Within r2SCAN meta-GGA, Sc3Au2Al in P4/mmm is found to have an energy above hull of 39 meV/atom, a cohesive energy of 4.48 eV/atom, a states at Fermi level of 0.51 per eV per atom, an unenhanced Sommerfeld coefficient of 7.20 mJ/(mol K²), a density of 7.93 g/cm³ and a formation energy with spin-orbit coupling of -0.752 eV/atom.

Within r2SCAN meta-GGA, TmCrB4 in Pbam, no. 55 is found to have an energy above hull of 0.0 meV/atom, a states at Fermi level of 0.03 per eV per atom, an unenhanced Sommerfeld coefficient of 0.48 mJ/(mol K²), a density of 7.66 g/cm³ and a net moment without 4f moments of 0.00 μB per formula unit.

Within r2SCAN meta-GGA, CrMnAs in P4/nmm, no. 129 is found to have a vibrational entropy (50 K) of 9.3 J/(mol K), a vibrational entropy (100 K) of 33.9 J/(mol K), a vibrational entropy (200 K) of 74.7 J/(mol K), a vibrational entropy (298 K) of 102.3 J/(mol K), a vibrational entropy (600 K) of 153.0 J/(mol K) and a vibrational entropy (1000 K) of 191.1 J/(mol K).

NdNiAl in P-62m, no. 189 was studied in r2SCAN meta-GGA, where its vibrational entropy (50 K) equals 12.0 J/(mol K), its vibrational entropy (100 K) equals 38.1 J/(mol K), its vibrational entropy (200 K) equals 79.2 J/(mol K), its vibrational entropy (298 K) equals 106.5 J/(mol K), its vibrational entropy (600 K) equals 157.2 J/(mol K) and its vibrational entropy (1000 K) equals 195.0 J/(mol K).

Within r2SCAN, quasi-harmonic to first order, at constant pressure, with the electrons' part, if any, magnesium orthosilicate (Mg2SiO4) in R-3, no. 148 is found to have a heat capacity at constant pressure at 300 K by r2SCAN of 115.5 J/(mol K). When Mg2SiO4 (forsterite, Pnma) is measured, the heat capacity is 119.1 J/(mol K) (300 K, Cp).

Sr6Ag3N in P21/c was studied in r2SCAN meta-GGA, where its energy above hull equals 67 meV/atom, its cohesive energy equals 2.73 eV/atom, its states at Fermi level equals 0.47 per eV per atom, its unenhanced Sommerfeld coefficient equals 11.0 mJ/(mol K²) and its density equals 4.35 g/cm³.

Within DFT (PBEsol), RuPdP in F-43m, no. 216 is found to have a lowest optical phonon at the zone centre (negative if imaginary) of 243.0 cm⁻¹, a mean linear thermal expansion coefficient at 300 K of 7.529 10⁻⁶/K, a mean Grüneisen parameter at 300 K of 2.010, a heat capacity at constant pressure at 300 K of 68.76 J/(mol K) and an entropy at 298.15 K of 79.86 J/(mol K).

Within r2SCAN+U, BaFeIrO6 in P312, no. 149 is found to have an energy above hull of 63 meV/atom, a states at Fermi level of 0.14 per eV per atom, an unenhanced Sommerfeld coefficient of 2.88 mJ/(mol K²), a density of 5.95 g/cm³ and a formation energy with spin-orbit coupling of -1.583 eV/atom.

MgMnIn4S8 in R3m, no. 160 was studied in r2SCAN meta-GGA, where its isochoric heat capacity (50 K) equals 84 J/(mol K), its isochoric heat capacity (100 K) equals 192 J/(mol K), its isochoric heat capacity (200 K) equals 290 J/(mol K), its isochoric heat capacity (298 K) equals 319 J/(mol K), its isochoric heat capacity (600 K) equals 342 J/(mol K) and its isochoric heat capacity (1000 K) equals 346 J/(mol K).

Within r2SCAN+rVV10, SrCaNi3 in P3m1, no. 156 is found to have an energy above hull of 43 meV/atom, a cohesive energy of 3.82 eV/atom, a states at Fermi level of 0.66 per eV per atom, an unenhanced Sommerfeld coefficient of 7.75 mJ/(mol K²) and a density of 4.33 g/cm³.

Within r2SCAN+U, Ba2NiO4 in I4/mmm, no. 139 is found to have a vibrational entropy (50 K) of 13.3 J/(mol K), a vibrational entropy (100 K) of 49.7 J/(mol K), a vibrational entropy (200 K) of 123.2 J/(mol K), a vibrational entropy (298 K) of 180.6 J/(mol K), a vibrational entropy (600 K) of 294.0 J/(mol K) and a vibrational entropy (1000 K) of 381.5 J/(mol K).

Within r2SCAN meta-GGA, VRu2P in Cmcm, no. 63 is found to have an energy above hull of 98 meV/atom, a cohesive energy of 5.67 eV/atom, a states at Fermi level of 0.59 per eV per atom, an unenhanced Sommerfeld coefficient of 5.56 mJ/(mol K²) and a density of 9.02 g/cm³.

Within r2SCAN meta-GGA, Mn4Ni5Zn in P4/mmm, no. 123 is found to have an energy above hull of 6 meV/atom, a cohesive energy of 4.05 eV/atom, a states at Fermi level of 0.40 per eV per atom, an unenhanced Sommerfeld coefficient of 9.5 mJ/(mol K²) and a density of 7.84 g/cm³.

Mg3CuS3Se in Cm, no. 8 was studied in PBEsol+DMFT, where its electronic heat capacity coefficient γ equals 10.928 mJ/(mol K²).

Within r2SCAN meta-GGA, Y3Mn2Fe7 in R-3m, no. 166 is found to have an energy above hull of 82 meV/atom, a cohesive energy of 4.24 eV/atom, a states at Fermi level of 0.40 per eV per atom, an unenhanced Sommerfeld coefficient of 11.4 mJ/(mol K²) and a density of 6.49 g/cm³.

Cr3Si-type Nb3Sb was studied in r2SCAN meta-GGA, where its superconducting gap equals 0.018 meV, its London penetration depth equals 97 nm, its coherence length equals 3100 nm, its Sommerfeld coefficient with phonon enhancement equals 4.0 mJ/(K² mol of formula units), its states of both spins at Fermi level equals 0.31 per eV per atom and its plasma energy equals 2.4 eV. Experiment gives Nb3Sb (Pm-3n) a Sommerfeld coefficient of 4.4 mJ/(mol K²) (A15, heat capacity).

Within PBEsol+DMFT, C54 titanium disilicide (TiSi2) in Fddd, no. 70 (-1.2% biaxial strain in the (001) plane) is found to have an electronic heat capacity coefficient γ of 2.862 mJ/(mol K²). As measured, unstrained TiSi2 (face-centred orthorhombic, Fddd) has a Sommerfeld coefficient of 3.36 mJ/(mol K²) (single crystal, low-temperature heat capacity).

Ca2AgZnN in P21/m was studied in r2SCAN meta-GGA, where its energy above hull equals 50 meV/atom, its cohesive energy equals 3.21 eV/atom, its states at Fermi level equals 0.33 per eV per atom, its unenhanced Sommerfeld coefficient equals 3.85 mJ/(mol K²) and its density equals 4.50 g/cm³.

Within PBEsol+DMFT, TaRuCoGa in P4/nmm, no. 129 is found to have an electronic heat capacity coefficient γ of 5.036 mJ/(mol K²).

A (0001)-oriented slab of V3Ru2Fe2 (about 12 Å thick (on the ordered crystal's own axes), with Co for the outermost Fe) was studied in PBEsol+DMFT, where its electronic heat capacity coefficient γ equals 16.114 mJ/(mol K²).

a-S37Ge33Se30 was studied in r2SCAN+rVV10 (remark: a learned potential made the glass), where its vibrational entropy at 300 K equals 4.13 k_B per atom and its zero-point energy equals 36.8 meV/atom.

BaAlSi5O2N7 in P1, no. 1 was studied in r2SCAN meta-GGA, where its vibrational entropy (50 K) equals 16 J/(mol K), its vibrational entropy (100 K) equals 51 J/(mol K), its vibrational entropy (200 K) equals 131 J/(mol K), its vibrational entropy (298 K) equals 211 J/(mol K), its vibrational entropy (600 K) equals 413 J/(mol K) and its vibrational entropy (1000 K) equals 595 J/(mol K).

Within r2SCAN meta-GGA, Ni2In3 (Ni → Cu substitution at 1 of 8 Ni sites) is found to have a volume change on forming from the elements of -11.3 %, a heat of formation of -0.203 eV/atom and an energy above competing phases of -0.0020 eV/atom.

Within r2SCAN, quasi-harmonic to first order, at constant pressure, with the electrons' part, if any, ErNiRh2B in P4/mmm, no. 123 is found to have a heat capacity at constant pressure at 300 K by r2SCAN of 110.5 J/(mol K).

Within PBEsol+DMFT, Co3PdNi4 in C2/m (+1% biaxial strain in the (100) plane) is found to have an electronic heat capacity coefficient γ of 194.80 mJ/(mol K²).

Cd2GeP4 in Pnma, no. 62 was studied in r2SCAN meta-GGA, where its vibrational entropy (50 K) equals 28.0 J/(mol K), its vibrational entropy (100 K) equals 74.9 J/(mol K), its vibrational entropy (200 K) equals 154.7 J/(mol K), its vibrational entropy (298 K) equals 213.5 J/(mol K), its vibrational entropy (600 K) equals 327.6 J/(mol K) and its vibrational entropy (1000 K) equals 415.1 J/(mol K).

CaCePt4 in F-43m, no. 216 was studied in r2SCAN meta-GGA, where its energy above hull equals 0.0 meV/atom, its cohesive energy equals 5.89 eV/atom, its states at Fermi level equals 1.04 per eV per atom, its unenhanced Sommerfeld coefficient equals 14.64 mJ/(mol K²), its density equals 13.92 g/cm³ and its formation energy with spin-orbit coupling equals -1.066 eV/atom.

Sr2Mg6Si3 in P-62m, no. 189 was studied in r2SCAN meta-GGA, where its energy above hull equals 60 meV/atom, its cohesive energy equals 2.79 eV/atom, its states at Fermi level equals 0.31 per eV per atom, its unenhanced Sommerfeld coefficient equals 7.9 mJ/(mol K²) and its density equals 2.50 g/cm³.

Pd2Pt9Au in P4/mmm, no. 123 was studied in r2SCAN meta-GGA, where its energy above hull equals 30 meV/atom, its cohesive energy equals 5.23 eV/atom, its states at Fermi level equals 1.55 per eV per atom, its unenhanced Sommerfeld coefficient equals 43.8 mJ/(mol K²), its density equals 19.49 g/cm³ and its formation energy with spin-orbit coupling equals -0.005 eV/atom.

Within PBEsol+DMFT, Ti2TaSi6 in C222, no. 21 is found to have an electronic heat capacity coefficient γ of 6.831 mJ/(mol K²).

Within r2SCAN meta-GGA, Ti4MoCu3 in P4/mmm is found to have an energy above hull of 45 meV/atom, a cohesive energy of 4.60 eV/atom, a states at Fermi level of 0.67 per eV per atom, an unenhanced Sommerfeld coefficient of 12.64 mJ/(mol K²) and a density of 6.72 g/cm³.

Within r2SCAN+rVV10, Sr2Eu2P2O in I4/mmm is found to have an energy above hull of 0.0 meV/atom, a cohesive energy of 4.51 eV/atom, a states at Fermi level of 0.08 per eV per atom, an unenhanced Sommerfeld coefficient of 1.40 mJ/(mol K²) and a density of 5.28 g/cm³.